Simulation summary

MACE-MPA-0+D3(BJ) (machine-learned potential) gives HfSi3O8 (C2/m, no. 12) a conventional cell volume of 213.3 Å³ and a number of atoms in the cell of 24.
HSE gives Sr2In2O5 (strontium indium oxide) (C2/m, no. 12) a conventional cell volume of 265.2 Å³, a number of formula units Z of 2 and a volume per atom of 14.73 Å³.